DFT results

r²SCAN run on orthoenstatite magnesium metasilicate finished: crystal density = 3.21 g/cm^3, energy above the convex hull of competing phases = -6 meV atom⁻¹, E_coh = 6.05 eV/atom [measured: density = 3190 kg/m³, or 3.19 g/cm³ (enstatite)]
r²SCAN+U run on VCrAlO7 (space group No. 1) finished: crystal density = 3.23 g/cm^3, energy above the convex hull of competing phases = 29 meV atom⁻¹
r²SCAN run on Be2BC (space group No. 164) finished: crystal density = 2.59 g/cm^3, E_coh = 5.30 eV/atom, total DOS at the Fermi energy = 0.01 per eV per atom
GGA-PBE run on TiP (space group P63/mmc) finished: crystal density = 4.22 g/cm^3, energy above the convex hull of competing phases = -135 meV atom⁻¹, E_coh = 5.60 eV/atom, total DOS at the Fermi energy = 0.39 per eV per atom [measured: density = 4.08 g/cm³ (hexagonal, 298 K)]
r²SCAN run on ZrIrSn (space group Pnma) finished: crystal density = 11.33 g/cm^3, energy above the convex hull of competing phases = 76 meV atom⁻¹, E_coh = 6.09 eV/atom, total DOS at the Fermi energy = 0.55 per eV per atom
r²SCAN+rVV10 run on In2Mg4Cs2P3 (space group No. 139) finished: crystal density = 3.50 g/cm^3, E_coh = 2.86 eV/atom, total DOS at the Fermi energy = 0.251 per eV per atom
r²SCAN run on LuCu3BeS4 (space group Cc) finished: crystal density = 5.41 g/cm^3, energy above the convex hull of competing phases = 88 meV atom⁻¹, E_coh = 4.46 eV/atom
DFT-LDA run on hafnium titanate (HfTiO4) (space group No. 141) finished: crystal density = 6.863 g/cm^3, mean NN distance = 1.834 Å, a = 6.691 Å, c lattice constant = 6.277 Å, average distance d_avg from Ti to the 4 nearest atoms = 1.785 Å [measured: HfTiO4 (Pbcn): density = 7.21 g/cm³]